Compound  Symmetry  System  Theory  Remark  Result
Lu2GeO5  Pnma  -  DFT-r2SCAN  -  electric field gradient (EFG) V_zz at germanium nuclei 6.94 ×10²¹ V/m²; EFG asymmetry parameter η at the Ge site 0.80; size of the Ge NMR quadrupolar coupling C_Q 32.9 MHz; highest Ge NQR frequency 5.19 MHz
SrBiO2Br  Cmcm  F on O's site  r²SCAN with HSE06 band edges  further charges may be stable  ZPL energy for hole capture by the 0 charge state 3.03 eV; reorganization energy for hole capture by the q = 0 defect 1.24 eV; average phonon energy for hole capture in charge state 0 40 meV; lower bound on the HR factor for hole capture at charge 0 30.9; classical hole capture barrier from the configuration coordinate diagram (initial charge 0) 0.65 eV; PL band maximum ħω_max for radiative capture of a VBM hole in charge state 0 1.79 eV
Be2PH  Cmcm  -  DFT-r2SCAN  -  calculated density 1.69 g/cm3; E_compound − E_competing phases 30 meV per atom; cohesive energy per atom 3.54 eV per atom
SnNi6S2  I4mm  -  DFT-r2SCAN  -  nearest-neighbour Ni–S distance 2.11 Å; nearest-neighbour Ni–Sn distance 2.55 Å
Mg3(BO3)2  Pnnm  Li on Mg's site, site 2a at 0 0 0  r²SCAN with HSE06 band edges  further charges may be stable  0–0 transition energy for electron capture starting from charge state 0 5.27 eV; reorganization energy for electron capture by the q = 0 defect 1.28 eV; average phonon energy for electron capture in charge state 0 94 meV; lower limit of the Huang-Rhys parameter for electron capture at q = 0 13.7; classical NMP barrier (e⁻ capture, initial charge state 0) 3.11 eV; luminescence peak if a centre of charge 0 captures an electron radiatively 3.99 eV
Ag8Ge  -  (100) slab, thickness t ≈ 9 Å  DFT-PBEsol  -  electronic DOS in a window of about ±0.2 eV centered on the Fermi energy 0.276 states/eV per atom
Ti3Si4C7  R3m  -  DFT-r2SCAN  -  calculated minimum direct energy gap 1.454 eV
antiperovskite CdNi3N  -  -  DFT-r2SCAN  -  imaginary dielectric function ε_2 (interband only) at 3 eV 11; imaginary dielectric function ε_2 (interband only) at 5 eV 11
InTi3O  Cmcm  -  DFT-r2SCAN  -  calculated density 6.13 g/cm3; E_compound − E_competing phases 26 meV per atom; cohesive energy per atom 5.13 eV per atom; DOS at the Fermi level 0.53 per eV per atom
BiGeF5  P1  -  DFT-r2SCAN  -  E_f -2.40 eV per atom
NbO5As  P4/n  As vacancy defect  r²SCAN with HSE06 band edges  further charges may be stable  (+2/+3) defect level above the top of the valence band 0.97 eV; (+2/+3) defect level below the bottom of the conduction band 3.86 eV; (0/+2) defect level above the top of the valence band 2.11 eV; (0/+2) defect level below the bottom of the conduction band 2.73 eV; acceptor ionization energy (−1/0) 2.67 eV; (−1/0) defect level below the bottom of the conduction band 2.16 eV
NiSnSbO6  C2/c  119Sn Mössbauer spectrum  DFT-r2SCAN  -  Sn IS vs. CaSnO3 or SnO2 0.20 mm/s; quadrupole splitting ΔE_Q of Sn -0.77 mm/s; electric field gradient (EFG) V_zz at tin nuclei 8.50 ×10²¹ V/m²; EFG asymmetry parameter η at the Sn site 0.77